formula	symmetry	system	method	remark	result
GaPtLa(100)	#62	La-terminated, with Ga beneath	DFT (r2SCAN)	-	displacement of surface lanthanum atoms away from the middle of the slab -0.21 angstrom
PbS(011)	#62	Pb-terminated, with S beneath	r2SCAN+rVV10	-	displacement of surface lead atoms away from the middle of the slab -0.28 angstrom
In₃Co(001)	#136	In-terminated, with CoIn beneath	DFT (r2SCAN)	-	displacement of surface indium atoms away from the middle of the slab -0.12 angstrom
CuSrBaO₃(001)	#12	Ba-terminated, with O beneath	DFT (r2SCAN)	The ionisation energy lies outside the usual range, so it may be wrong	displacement of surface barium atoms away from the middle of the slab -0.16 angstrom
2H-AlP(112̄0)	-	AlP-terminated, with AlP beneath	DFT (r2SCAN)	-	displacement of surface aluminum atoms away from the middle of the slab -0.44 angstrom; displacement of surface phosphorus atoms away from the middle of the slab 0.15 angstrom
Hf₅Ba₆S₁₆(100)	#139	Hf5Ba6S16-terminated, with Hf5Ba6S16 beneath	r2SCAN+rVV10	-	displacement of surface hafnium atoms away from the middle of the slab -0.12 angstrom; displacement of surface barium atoms away from the middle of the slab -0.44 angstrom
DyPd2Si2	I4/mmm	(001) surface, ending in half a plane of Dy over Si	DFT (r2SCAN)	-	displacement of surface dysprosium atoms away from the middle of the slab -0.35 angstrom
La5Co2	C2/c	(100) surface, ending in La over Co	DFT (r2SCAN)	-	displacement of surface lanthanum atoms away from the middle of the slab -0.18 angstrom
Ni₄Nb₅P₄(001)	#87	Ni4Nb5P4-terminated, with Ni4Nb5P4 beneath	DFT (r2SCAN)	-	displacement of surface niobium atoms away from the middle of the slab -0.17 angstrom; displacement of surface nickel atoms away from the middle of the slab -0.12 angstrom; displacement of surface phosphorus atoms away from the middle of the slab 0.12 angstrom
L21 InAu₂Sc(111)	-	terminated by half a plane of In, with Au beneath	DFT (r2SCAN)	-	displacement of surface indium atoms away from the middle of the slab -0.22 angstrom
Rb2O2	Immm	(101) surface, ending in Rb over 2 O	DFT (r2SCAN)	The ionisation energy lies outside the usual range, so it may be wrong	displacement of surface rubidium atoms away from the middle of the slab -0.05 angstrom
ReYbSr₂O₆(110)	#225	terminated by 2 O, with Sr₂YbReO₂ beneath	DFT (r2SCAN)	-	displacement of surface oxygen atoms away from the middle of the slab -0.24 angstrom